PET-MAD-S 1.6 (machine-learned potential) predicts that In3Al2SbSe6 [C2/m] has a cell volume V (Z = 2) of 598.6 Å³.
MACE-MPA-0 (machine-learned potential) gives orthorhombic Ti$_2$VPt [Ama2, No. 40] a cell volume (Z = 4) of 244.9 Å³.